compound  symmetry  theory  result
Tl2Sc2As2O  I4/mmm, tetragonal  r2SCAN+rVV10  unit cell volume (14 atoms) 315.6 Å³
Ti4S5Te3  Pm, monoclinic  r2SCAN+D3(BJ)  unit cell volume 267.5 Å³; number of formula units Z 1
TiNiRhGe  I-4m2, tetragonal  r2SCAN meta-GGA  unit cell volume (8 atoms) 107.2 Å³
Rb5OI2Br  P4mm, tetragonal  r2SCAN+rVV10  unit cell volume (9 atoms) 361.3 Å³
MoReS2Te2  Cm, monoclinic  rVV10  unit cell volume (24 atoms) 538.0 Å³; volume per atom 22.42 Å³
Hf6ZrTiO2  P4/mmm, tetragonal  DFT (PBEsol)  unit cell volume 173.7 Å³; number of atoms in the cell 10; volume per atom 17.37 Å³
TiRu4Al3  I4/mmm, tetragonal  r2SCAN meta-GGA  unit cell volume (Z = 2) 216.8 Å³
KLi2Sb  Fm-3m  r2SCAN meta-GGA  unit cell volume (Z = 4) 372.8 Å³
Zr5C2N3  R-3m, rhombohedral  PET-OMat-S (machine-learned potential)  unit cell volume (hexagonal axes) 375.8 Å³; number of formula units Z 3
Ca4PAsO  I4mm, tetragonal  DFT (PBEsol)  unit cell volume 302.1 Å³; number of atoms in the cell 14; volume per atom 21.58 Å³
Ge2SbPTe5  P3m1  rev-vdW-DF2  unit cell volume (9 atoms) 252.8 Å³
Na2Sn2W3O12  I2_13, cubic  r2SCAN meta-GGA  unit cell volume 1379 Å³; number of atoms in the cell 76; volume per atom 18.14 Å³
In2AlP2As  Cm  DFT (PBEsol)  unit cell volume (12 atoms) 292.8 Å³
ZrI3 (zirconium(III) iodide)  Pmmn, orthorhombic  r2SCAN-L  unit cell volume 661.6 Å³; number of formula units Z 4
Ag2Cu7Sn2Sb  P3m1  WC  unit cell volume (Z = 1) 182.7 Å³; volume per atom 15.23 Å³
AlN (aluminium nitride)  Fm-3m, cubic  PET-MAD-S 1.6+D3(BJ) (machine-learned potential)  unit cell volume 64.99 Å³; number of atoms in the cell 8; volume per atom 8.124 Å³
O4N3H9S2  P1, triclinic  r2SCAN+D4  unit cell volume (Z = 1) 164.3 Å³
Zr2VFe3  P6_3/mmc, hexagonal  r2SCAN meta-GGA  unit cell volume (Z = 2) 184.4 Å³
Sr3V2O8  R-3m  r2SCAN+D3(BJ)-ATM  unit cell volume (hexagonal axes, Z = 3) 542.6 Å³
Zn4S3Se  P-4m2, tetragonal  r2SCAN+D3(BJ)  unit cell volume 160.1 Å³; number of formula units Z 1; volume per atom 20.01 Å³
La2RuAlO6  R-3, rhombohedral  DFT (PBEsol)  unit cell volume (hexagonal axes, Z = 3) 344.2 Å³
Gd3IrTe2  P2_1/m, monoclinic  r2SCAN+rVV10  unit cell volume (12 atoms) 331.8 Å³
V4Ga3Ge  P4/mmm, tetragonal  DFT (PBEsol)  unit cell volume 108.4 Å³; number of formula units Z 1; volume per atom 13.55 Å³
MgBi4O8  P-1, triclinic  HSE06 hybrid DFT  unit cell volume (13 atoms) 198.1 Å³
Nb4WMo  P-3m1  SG4  unit cell volume 100.4 Å³; number of formula units Z 1
KRb3Sr4Bi4  I4mm, tetragonal  optPBE-vdW  unit cell volume 1140 Å³; number of formula units Z 2; volume per atom 47.50 Å³
CdZnO2  P3m1, trigonal  MACE-MPA-0 (machine-learned potential)  unit cell volume 58.33 Å³; number of formula units Z 1
Ba4S3Cl2  R-3m, rhombohedral  r2SCAN meta-GGA  unit cell volume (hexagonal axes) 895.3 Å³; number of formula units Z 3; volume per atom 33.16 Å³
Mo2Ni9Ga3  P-3m1, trigonal  DFT (PBE)  unit cell volume 190.0 Å³; number of atoms in the cell 14
Ag4CuF6  P4/mnc, tetragonal  r2SCAN meta-GGA  unit cell volume (Z = 2) 300.7 Å³
CoNiGe2Si2  R-3m, rhombohedral  DFT (PBEsol)  unit cell volume (hexagonal axes, 18 atoms) 246.8 Å³; volume per atom 13.71 Å³
rock-salt yttrium monoantimonide  -  r2SCAN+rVV10  unit cell volume (Z = 4) 236.5 Å³; volume per atom 29.56 Å³